Calculations on perovskite YRuO3 with HSE06 hybrid DFT (remark: other calculations of this phase find no net moment) yield a M_tot of 1.0 μB per formula unit.
Calculations on VMo2O6 (P42/mnm, tetragonal) with r²SCAN+U yield a total magnetic moment of 5.00 μB/formula unit.
Calculations on LaPtSb (P63mc) with HSE06 hybrid DFT yield a magnetic moment of 0.00 μB/formula unit.
Calculations on antimony trioxide (Sb2O3) (Imm2, orthorhombic) with GGA-PBE yield a total spin moment of 0.00 μB per formula unit.
Calculations on Rb2LaBrF4 (P4/mmm, tetragonal) with r²SCAN+D3 yield a magnetic moment per formula unit of 0.00 μB.
With r²SCAN+U, we obtain for SrV(AsO4)2 (C2/m) a magnetic moment of 0.00 μB/formula unit.
With r²SCAN+rVV10, we obtain for RbScO2 (I-42d) a magnetic moment of 0.00 μB/formula unit.
Calculations on CsRb2P (Cmcm, orthorhombic) with r²SCAN+rVV10 yield a net magnetic moment of 0.00 μB per formula unit.
With GGA-PBEsol, we obtain for YCr2AlO6 (R3, rhombohedral) (remark: another spin order may be lower) a M_tot of 6.0 μB per formula unit.
Calculations on UNBr (P4/nmm) with PBEsol+SOC yield a net magnetic moment of 1.59 μB per formula unit.
With HSE06 hybrid DFT, we obtain for Ni5Au (P4/mmm, tetragonal) (remark: doubtful: the run may have ended in a false, metastable or unconverged electronic or spin state; another spin order may be lower) a total magnetic moment of 4.57 μB/formula unit.
With r2SCAN meta-GGA, we obtain for TiMo6Mn (R-3m, rhombohedral) a total spin moment per formula unit of 1.7 μB.